Computed values

Co1 K1 Mn2 O6 [P6$_{3}$/mcm, #193] by DFT-r2SCAN -> unit cell volume 265.4 Å³, number of atoms in the cell 20
Heusler ScCu$_{2}$Al by DFT-r2SCAN -> unit cell volume 234.4 Å³, number of atoms in the cell 16, volume per atom 14.65 Å³
In3 Lu2 Th1 Y2 [Cmcm, #63] by DFT-r2SCAN -> unit cell volume (32 atoms) 916.5 Å³, volume per atom 28.64 Å³
In2 Sb2 Yb1 [P$\bar{3}$m1, #164] by DFT-PBEsol -> conventional cell volume 147.8 Å³, number of formula units Z 1
Ti3S2Te4 [P3m1] by rev-vdW-DF2 -> unit cell volume 218.1 Å³, number of formula units Z 1, volume per atom 24.23 Å³
Fe3 Pd5 [Cmmm, #65] by DFT-r2SCAN -> cell volume 225.1 Å³, number of atoms in the cell 16
Ge2 Mg1 O6 Sn1 [R3, #146] by DFT (LDA) (remark: doubtful: it relaxed to a cell whose proportions differ from the given one's by over 8%) -> unit cell volume (hexagonal axes) 378.2 Å³, number of formula units Z 3
silver selenide [Pnma, #62] by DFT-r2SCAN -> unit cell volume 244.7 Å³, number of formula units Z 4, volume per atom 20.39 Å³
Al5 As6 In1 [P31m, #157] by PET-OMAD-S (machine-learned potential) -> cell volume V 284.1 Å³, number of formula units Z 1, volume per atom 23.67 Å³
antifluorite sodium selenide [Fm$\bar{3}$m, #225] by DFT-PBE -> unit cell volume (Z = 4) 319.6 Å³
Ga3 Gd1 O6 [R3, #146] by DFT-PBEsol -> volume of the unit cell (hexagonal axes) 321.8 Å³, number of formula units Z 3
BaMn(SO4)2 [P321] by r2SCAN+U -> unit cell volume (12 atoms) 172.8 Å³, volume per atom 14.40 Å³
tin(II) telluride [P6$_{3}$/mmc, #194] by DFT-r2SCAN -> conventional cell volume 131.8 Å³, number of atoms in the cell 4
antiferrodistortive STO by DFT-PBE -> unit-cell volume (Z = 4) 246.1 Å³, volume per atom 12.30 Å³
Ir1 Mn3 Rh1 Se8 [Cm, #8] by HISS (remark: not the ground state) -> unit cell volume 585.0 Å³, number of formula units Z 2, volume per atom 22.50 Å³
C1 N1 Zr2 [Fd$\bar{3}$m, #227] by PET-OMAD-S (machine-learned potential) -> unit cell volume (64 atoms) 783.8 Å³
Cr2Mn2C [P4/mmm] by vdW-DF -> volume of the unit cell (Z = 1) 54.52 Å³
Cu1 Na2 Rb1 S2 [I4/mmm, #139] by BEEF-vdW -> unit cell volume 337.8 Å³, number of atoms in the cell 12, volume per atom 28.15 Å³
CePdIn2 [Cmcm] by DFT-r2SCAN -> unit cell volume 373.0 Å³, number of formula units Z 4, volume per atom 23.31 Å³
C1 Hf1 N2 Ti2 [P3m1, #156] by PET-OMAD-S (machine-learned potential) -> volume of the conventional unit cell (Z = 1) 61.51 Å³
L12 ZrIr3 [Pm-3m] by DFT-r2SCAN -> unit-cell volume (Z = 1) 62.02 Å³
As1 Nb3 Si5 [C2, #5] by DFT-HSE06 -> conventional cell volume 263.8 Å³, number of atoms in the cell 18
Ga1 Th2 [I4/mcm, #140] by DFT-r2SCAN -> cell volume 332.6 Å³, number of atoms in the cell 12, volume per atom 27.72 Å³
titanium carbide [I4/mmm, #139] by DFT-PBEsol -> cell volume (Z = 2) 39.61 Å³, volume per atom 9.901 Å³